According to DFT (r2SCAN), Ag4HgCdGe2S8 in P-4 has a high-frequency dielectric constant ε_∞ (r2SCAN) of 7.00. According to DFT (r2SCAN), Ag2BeSnSe4 in I-42m has a high-frequency dielectric constant ε_∞ (r2SCAN) of 10.06. According to DFT (r2SCAN), KNaCu6S4 in Cm has a high-frequency dielectric constant ε_∞ (r2SCAN) of 7.76. At the DFT (r2SCAN) level, Sb2F7 in P21/m shows a high-frequency dielectric constant ε_∞ (r2SCAN) of 2.66. At the DFT (r2SCAN) level, CaSnTe2 in P4/nmm shows a high-frequency dielectric constant ε_∞ (r2SCAN) of 20.58.